With r²SCAN+rVV10, we obtain for Y2SiCl2 in P-3m1 an Y root mean square displacement (1D RMSD) at 298 K of 0.086 angstrom, a Si root mean square displacement (1D RMSD) at 298 K of 0.084 angstrom and a Cl root mean square displacement (1D RMSD) at 298 K of 0.107 angstrom. Calculations on electrons in LiCa3SbO6 in R-3c with r²SCAN+SOC yield a Seebeck coefficient (1e+18 cm⁻³ doping, 900 K) of -538 μV K⁻¹, a Seebeck coefficient (1e+19 cm⁻³ doping, 900 K) of -342 μV K⁻¹ and a Seebeck coefficient (1e+20 cm⁻³ doping, 900 K) of -159 μV K⁻¹. With r2SCAN, we obtain for Heusler Co$_2$VSi an average second-order on-site IFC of Co atoms of 163 N/m, an average second-order on-site IFC of V atoms of 203 N/m and an average second-order on-site IFC of Si atoms of 167 N/m. With r²SCAN+rVV10, we obtain for SrCePd$_2$Sb$_2$ (strontium cerium palladium antimonide) in P$\bar{3}$m1, #164 an on-site magnetic moment m_Ce of 0.91 μ_B. Calculations on Cu5Ag2 in C2/m with r2SCAN yield a reflectance (λ = 450 nm) of 58 %, a reflectance (λ = 550 nm) of 68 %, a reflectance (λ = 633 nm) of 77 % and a reflectance (λ = 650 nm) of 80 %. Calculations on the V$_{In}$-F$_{O}$ associate in bixbyite In$_2$O$_3$ in Ia$\bar{3}$, #206 with r2SCAN yield a metastable (0/-) level relative to the valence band maximum of 1.00 eV and a metastable (-/2-) level relative to the valence band maximum of 0.99 eV. With r²SCAN+rVV10 with HSE06 band edges, we obtain for the Cl$_{S}$ defect in perovskite BaZrS$_3$ in Pnma, #62 (Wyckoff position 4c at (0.5, 0.25, 0.56), growth conditions giving the defect its lowest formation energy) an E$_f$(q = +1, E$_F$ = E$_{VBM}$) of -1.39 eV and an E$_f$(q = 0, E$_F$ = E$_{VBM}$) of 0.42 eV. With r2SCAN, we obtain for La$_2$InSbO$_7$ in Imma, #74 (absolute temperature 600 K) a frequency at which the normalised accumulated lattice thermal conductivity for 100 nm crystallites reaches 50% of 69 1/cm and a frequency at which the normalised accumulated lattice thermal conductivity for 100 nm crystallites reaches 90% of 261 1/cm. With HSE06, we obtain for the neutral Te$_{Se}$ defect in Pb$_2$SeTe in P4/nmm, #129 (pure-element reservoirs, 32-atom supercell) (remark: doubtful: it includes the strain energy of another functional's geometry) an energy of formation of 0.22 eV. With r2SCAN, we obtain for Pt5AlSb in P4/mmm a stiffness matrix element C$_{11}$ of 273 GPa, a stiffness matrix element C$_{12}$ of 162 GPa, a stiffness matrix element C$_{13}$ of 172 GPa, a stiffness matrix element C$_{33}$ of 282 GPa, a stiffness matrix element C$_{44}$ of 89.2 GPa and a stiffness matrix element C$_{66}$ of 104 GPa. Calculations on Ba$_2$AlWO$_6$ (barium aluminum tungsten oxide) in I4/mmm, #139 with r²SCAN+U yield a density of states effective mass for electrons of 2.4 m_0, a conduction-band effective DOS at 300 K of 9.5e+19 cm⁻³, an E(next same-spin CB) − E(lowest CB) of 0.13 eV, an effective mass of holes of 3.3 m_0, a valence-band density-of-states effective mass of 3.4 m_0 and a hole effective density of states (Nv) at 300 K of 1.6e+20 cm⁻³. Calculations on conduction-band electrons in zinc blende BeTe with HSE06+SOC yield a Seebeck coefficient (1e+18 cm⁻³ doping, 600 K) of -583 μV K⁻¹, a Seebeck coefficient (1e+19 cm⁻³ doping, 600 K) of -386 μV K⁻¹, a Seebeck coefficient (1e+20 cm⁻³ doping, 600 K) of -198 μV K⁻¹ and a Seebeck coefficient (1e+21 cm⁻³ doping, 600 K) of -68 μV K⁻¹.